DFT results

Within a photodiode's simulation (drift-diffusion, with HSE06's gap and AMSET on r2SCAN's bands), LaPtBr (P213) (wavelength: 530, thickness: 600, diameter: 10, bias: 0.5, gap: HSE06, bands: semilocal) (remark: for evenly absorbed light, since the calculation absorbs none) is found to have a photodiode f_3dB of 1.17 GHz and a saturation current density J_sat of 667.9 A/cm².
Within a photodiode's simulation (drift-diffusion, with HSE06's gap and carriers and r2SCAN's spectrum), YLaCS (R3m) (wavelength: 850, thickness: 600, diameter: 5, bias: 1.2, gap: HSE06, bands: hse06) is found to have a photodiode f_3dB of 27.66 GHz, a quantum efficiency under 850 nm illumination of 100 %, a bandwidth × quantum efficiency of 27.65 GHz and a saturation current density J_sat of 16632.8 A/cm².
Within a photodiode's simulation (drift-diffusion, with HSE06's gap and AMSET on r2SCAN's bands), AlCa3N3 (P21/c) is found to have a photodiode f_3dB of 4.87 GHz, a bandwidth × quantum efficiency of 4.87 GHz, a saturation current density J_sat of 453.1 A/cm² and a quantum efficiency under 193 nm illumination of 100 %.
Within a photodiode's simulation (drift-diffusion, with HSE06's gap and AMSET on r2SCAN's bands), MoSrBa2O6 (P21/c) is found to have a photodiode f_3dB of 0.93 GHz, a bandwidth × quantum efficiency of 0.93 GHz, a saturation current density J_sat of 144.9 A/cm² and a quantum efficiency under 248 nm illumination of 100 %.
InGeAsS (P3m1) (wavelength: 580, thickness: 500, diameter: 5, bias: 0, gap: HSE06, bands: semilocal) was studied in a photodiode's simulation (drift-diffusion, with HSE06's gap and AMSET on r2SCAN's bands), where its photodiode f_3dB equals 51.72 GHz, its quantum efficiency under 580 nm illumination equals 100 %, its bandwidth × quantum efficiency equals 51.59 GHz and its saturation current density J_sat equals 4191.5 A/cm².